First-principles data

P-4m2 Si3Ge(110) [diamond structure (100)] on P63/mmc MoSe2(0001) was studied in r²SCAN+rVV10 with HSE06 band edges, where its valence offset (film less substrate) equals 0.613 eV and its conduction offset (film less substrate) equals 0.0367 eV.
Within r²SCAN+rVV10, glassy (SiO₂)₀.₇₂₆(K₂O)₀.₁₉₁(P₂O₅)₀.₀₈₃ (remark: a learned potential made the glass) is found to have a harmonic heat capacity (100 K) of 0.325 J/(g K), a harmonic heat capacity (150 K) of 0.459 J/(g K), a harmonic heat capacity (200 K) of 0.566 J/(g K), a harmonic heat capacity (250 K) of 0.655 J/(g K), a harmonic heat capacity (300 K) of 0.729 J/(g K) and a harmonic heat capacity (400 K) of 0.841 J/(g K).